{"formula": "triclinic potassium thallium uranium sulfide (K₃Tl₂US₆)", "sg": "P-1", "xc": "r2SCAN+rVV10", "valence-band separation Ev1 − Ev2 within the VBM spin channel [eV]": 0.05}